Computed values

According to r2SCAN+D3(BJ), FrAgCu₂Se₂ [C2/m] (biaxial ε∥ = -2%, (010) plane) has an energy relative to the unstrained cell of 2.962 meV/atom and a mean in-plane stress, positive in tension of -0.801 GPa. According to PET-MAD-S 1.6 (machine-learned potential), A15 V3Sn [Pm-3n] (-1.2% uniaxial strain along [111]) has an energy relative to the unstrained cell of 0.842 meV/atom and a uniaxial stress, positive in tension of -1.427 GPa. According to PBEsol, TiFe₄In [F4̄3m] (biaxial ε∥ = +1.6%, (111) plane) (remark: doubtful) has an energy relative to the unstrained cell of 6.521 meV/atom and a mean in-plane stress, positive in tension of 5.076 GPa. According to r²SCAN, Sn₄GeSi₃ [R3m] ([11̄00], [0001] shear strain component = +4.5%) has an energy relative to the unstrained cell of 5.090 meV/atom and a shear stress of 1.352 GPa. According to r2SCAN+D3(BJ)-ATM, Cs2CaZn2S4 [C2/m] (+2% uniaxial strain along [010], other dimensions held) has an energy relative to the unstrained cell of 2.258 meV/atom and a uniaxial stress, positive in tension of 1.349 GPa. According to PBE0, BaCu₂GeSe₄ [I222] (+1.5% biaxial (001) strain at constant perpendicular cell length) has an energy relative to the unstrained cell of 2.920 meV/atom and a mean in-plane stress, positive in tension of 1.150 GPa. According to r²SCAN, Cs₂BaCaZnSe₄ [Cm] (biaxial ε∥ = +3%, (010) plane) has an energy relative to the unstrained cell of 5.826 meV/atom and a mean in-plane stress, positive in tension of 0.802 GPa. According to PET-OMAD-S (machine-learned potential), In3Al2P4Sb [R3m] (+3% biaxial strain in the (0001) plane) has an energy relative to the unstrained cell of 16.76 meV/atom and a mean in-plane stress, positive in tension of 3.473 GPa.